| compound | space group | theory | result |
|---|---|---|---|
| Al3 As2 Sb1 | #156 | PBE+D3 | conventional cell volume 151.3 Å³; number of formula units Z 1; volume per atom 25.21 Å³ |
| Zr2WZn | P4/mmm | r²SCAN | conventional cell volume (4 atoms) 75.04 Å³ |
| Cu4MoW3O14 | P1 | PET-MAD-S 1.6 (machine-learned potential) | conventional cell volume (22 atoms) 266.9 Å³; volume per atom 12.13 Å³ |
| Nb2 Pb1 | #139 | PBEsol+SOC | conventional cell volume (6 atoms) 116.1 Å³; volume per atom 19.34 Å³ |
| Cl2 Cs1 O3 Se1 Tm1 | #14 | r²SCAN | conventional cell volume 789.4 Å³; number of formula units Z 4 |
| Ge1 O1 | #64 | DFT-LDA | conventional cell volume 217.9 Å³; number of formula units Z 8 |
| Cs3RbSn4Sb4 | Cm | r²SCAN | conventional cell volume 990.5 Å³; number of atoms in the cell 24 |
| KTlI2 | Cm | r²SCAN | conventional cell volume 1924 Å³; number of atoms in the cell 40; volume per atom 48.09 Å³ |
| Ba1 Cu2 Sn1 | #166 | rev-vdW-DF2 | conventional cell volume (hexagonal axes) 305.6 Å³; number of formula units Z 3 |
| K1 Ni1 O8 Pt3 | #166 | r2SCAN+U | conventional cell volume (hexagonal axes) 626.7 Å³; number of formula units Z 3 |
| open-framework Si (Si24) | #63 | r²SCAN | conventional cell volume (24 atoms) 519.6 Å³ |
| Na2TeO3 | P-3 | GGA-PBEsol | conventional cell volume (Z = 2) 180.4 Å³ |